| crystal | space group | functional | hole Fröhlich coupling constant | dimensionless Fröhlich coupling strength for conduction electrons |
|---|---|---|---|---|
| sphalerite-type cadmium selenide | - | DFT-r2SCAN | 0.98 | 0.37 |
| InGa3O6 | Cm | DFT-r2SCAN | 5.4 | 1.5 |